Ni2VGa (I4/mmm) by r2SCAN meta-GGA → total magnetic moment per formula unit 0.00 μB
LaPtGa2 (Cmcm) by r2SCAN meta-GGA → total moment μ_tot 0.00 μB per formula unit
GdFeNi4 (P6/mmm) by r2SCAN meta-GGA → magnetic moment 2.8 μB per formula unit
FeO (C2/c) by PBE0 → net magnetic moment 0.00 μB per formula unit
NaCa4Pb13Sb2 (P4/m) by r2SCAN meta-GGA → net magnetic moment 0.00 μB per formula unit
NaLi4F5 (R-3m) by r2SCAN meta-GGA → total magnetic moment 0.00 μB/formula unit
LaNbMnGe2 (I-4m2) by r2SCAN meta-GGA → net magnetic moment 2.51 μB/formula unit
Hg9Cd5Zn6Te4S16 (P-4) by r2SCAN+rVV10 → magnetic moment 0.00 μB/formula unit
Ba2AuAs (Cmcm) by r2SCAN+rVV10 → net magnetic moment 0.00 μB per formula unit
KI (Cmcm) by r2SCAN+rVV10 → total magnetic moment per formula unit 0.00 μB
RbScO2 (R-3m) by r2SCAN meta-GGA → total magnetic moment 0.00 μB per formula unit
Ba4Mg3NiF16 (Cm) by PBE+U (remark: another spin order may be lower) → total spin moment 1.99 μB per formula unit
IrSF (Pmn2_1) by r2SCAN+rVV10 → magnetic moment 0.00 μB/formula unit
VSnO4 (Pnc2) by r2SCAN meta-GGA (remark: another spin order may be lower) → net moment per formula unit 1.00 μB
Mg5N2Te2 (Imma) by r2SCAN+rVV10 → total magnetic moment 0.00 μB/formula unit
Sr2Mn2CuO5 (C2/m) by PBE+U → magnetic moment 0.00 μB/formula unit